Simulation summary

| compound | symmetry | theory | result |
|---|---|---|---|
| SiGe3C4 | P-43m | GGA-PBEsol | unit-cell volume 91.79 Å³; number of atoms in the cell 8 |
| Pt16BiAs | C2/m, #12 | GGA-PBEsol | volume of the conventional unit cell (36 atoms) 560.5 Å³ |
| MgIn2ZrN4 | I-42m | mBEEF | volume of the unit cell (Z = 2) 237.6 Å³ |
| ordered Cd0.5Zn0.5Ga2O4 | F-43m, #216 | r²SCAN | cell volume 615.0 Å³; number of atoms in the cell 56 |
| Sr4MoFe3O12 | P4/mmm, #123 | GGA-PBEsol | unit cell volume (20 atoms) 230.1 Å³ |
| antifluorite K2S | - | MACE-MPA-0 (machine-learned potential) | cell volume V (12 atoms) 419.0 Å³ |
| TaNbCo4 | P63mc | MACE-MPA-0 (machine-learned potential) | volume of the unit cell 153.7 Å³; number of atoms in the cell 12 |
| ordered In0.25Ga0.5Al0.25As | Pmm2, #25 | GGA-PBEsol | unit cell volume 192.0 Å³; number of atoms in the cell 8 |